{"formula": "tetragonal chromium iron gallium nitride Cr2FeGaN", "sg": "P4/mmm, No. 123", "xc": "MACE-MPA-0 (machine-learned potential)", "cell volume V [Å³]": 54.88, "number of formula units Z": 1}